Calculated properties

Formula  Symmetry  Method  Remark  Result
NiYC2  Amm2  vdW-DF3-opt1  -  conventional cell volume (Z = 2) 95.22 Å³
ordered W0.5Mo0.5  Imma  PET-OMat-S (machine-learned potential)  -  conventional cell volume (8 atoms) 127.8 Å³
Pt2Pu2Ge  P4/mbm  r2SCAN  not the ground state  conventional cell volume (Z = 2) 217.3 Å³; volume per atom 21.73 Å³
SnGaAlI6  R3  SevenNet-0+D3(BJ) (machine-learned potential)  -  conventional cell volume (hexagonal axes, 27 atoms) 1077 Å³
GaLa3P4  R3m  r2SCAN+rVV10  -  conventional cell volume (hexagonal axes) 631.9 Å³; number of atoms in the cell 24; volume per atom 26.33 Å³
beta-BeCl2  -  r2SCAN  -  conventional cell volume 2120 Å³; number of atoms in the cell 96
IrTi6Sb  Pm-3  PBEsol  -  conventional cell volume (Z = 1) 128.6 Å³; volume per atom 16.07 Å³
monoclinic CuF2  P21/c  PBE  not the ground state  conventional cell volume (6 atoms) 72.13 Å³
TiScSi  P4/nmm  r2SCAN  -  conventional cell volume 109.0 Å³; number of atoms in the cell 6
CaGaH5  P21  r2SCAN  -  conventional cell volume (Z = 2) 184.9 Å³; volume per atom 13.21 Å³
NaBaBiB2O6  R-3  r2SCAN+rVV10  -  conventional cell volume (hexagonal axes, Z = 6) 889.0 Å³; volume per atom 13.47 Å³
SbIn2As3  P-6m2  PBE  -  conventional cell volume 147.8 Å³; number of formula units Z 1
VLaRbO4  P4/nmm  PBE+U  -  conventional cell volume (14 atoms) 211.8 Å³
CdRbAs  P4/nmm  PBEsol  -  conventional cell volume 172.1 Å³; number of formula units Z 2
CuCo2Ta3  P4/mmm  MACE-MPA-0 (machine-learned potential)  -  conventional cell volume 86.80 Å³; number of atoms in the cell 6
Sn2Ge5S7  R-3m  PET-OMAD-S (machine-learned potential)  -  conventional cell volume (hexagonal axes) 850.3 Å³; number of atoms in the cell 42
spinel MgRh2O4  Fd-3m  PET-OMat-S+D3(BJ) (machine-learned potential)  -  conventional cell volume 629.3 Å³; number of atoms in the cell 56
Ru3Ti  Pm-3m  PBEsol  -  conventional cell volume 55.10 Å³; number of formula units Z 1
Pb2La  Cmmm  PBEsol  -  conventional cell volume (12 atoms) 356.9 Å³
Mn2RuC6As6  P-31m  HSE06  -  conventional cell volume 339.9 Å³; number of formula units Z 1
In2CaNaS4  Imma  r2SCAN  -  conventional cell volume (Z = 4) 709.8 Å³; volume per atom 22.18 Å³
PtCoSr3O6  R-3c  PBEsol  -  conventional cell volume (hexagonal axes, Z = 6) 875.3 Å³; volume per atom 13.26 Å³
Nb3BaO7  I-4m2  r2SCAN  -  conventional cell volume 275.7 Å³; number of atoms in the cell 22
Ti2K2O5  C2/m  r2SCAN  -  conventional cell volume 280.4 Å³; number of formula units Z 2
AgLi3H4Se4  P2  PBEsol  -  conventional cell volume 213.6 Å³; number of atoms in the cell 12
Zn6SSe4Te  P3m1  vdW-DF-C09  -  conventional cell volume 273.9 Å³; number of formula units Z 1
CoNi2Zn3  P4/mmm  HSE06  -  conventional cell volume (6 atoms) 70.11 Å³
CoIr2Ni3GeSi5  Pmm2  MACE-MPA-0 (machine-learned potential)  -  conventional cell volume (Z = 1) 150.5 Å³
HfWN2  P-6m2  r2SCAN  -  conventional cell volume 43.80 Å³; number of atoms in the cell 4
Y12Fe5C15  P-62m  r2SCAN  -  conventional cell volume 479.0 Å³; number of formula units Z 1
Sr2Ba2P2O  I4/mmm  r2SCAN  -  conventional cell volume (Z = 2) 400.1 Å³
Ga2AgNaS4  I-4  PBEsol+D3  -  conventional cell volume (Z = 2) 343.0 Å³